Simulation summary

Task: estimate the r2SCAN result for Mg₂NiP (space group Amm2, orthorhombic).
Answer: ΔE_hull 125 meV per atom, cohesive energy per atom 3.33 eV per atom, density of states at the Fermi level 0.40 per eV per atom, unrenormalised electronic heat capacity coefficient 3.76 mJ/(mol K²) and density 3.56 g/cm³

Q: What does r2SCAN+rVV10 give for NbF4 (space group I4/mmm)?
A: The vibrational entropy at 50 K is 11.5 J/(mol K), the vibrational entropy at 100 K is 40.0 J/(mol K), the vibrational entropy at 200 K is 91.0 J/(mol K), the vibrational entropy at 298 K is 129.5 J/(mol K), the vibrational entropy at 600 K is 207.5 J/(mol K) and the vibrational entropy at 1000 K is 269.0 J/(mol K).